DFT results

UCu₅ (F-43m)
functional: r²SCAN
volume of the conventional unit cell: 345.6 Å³
number of atoms in the cell: 24
volume per atom: 14.40 Å³

Zn₄SeS₃ (P-43m)
functional: vdW-DF3-opt2
volume of the conventional unit cell: 162.7 Å³
number of formula units Z: 1
volume per atom: 20.33 Å³